First-principles data

Compound; Symmetry; Method; Cell volume (hexagonal axes) [Å³]; Number of formula units Z
MoB2P4; R3m; r2SCAN; 285.8; 3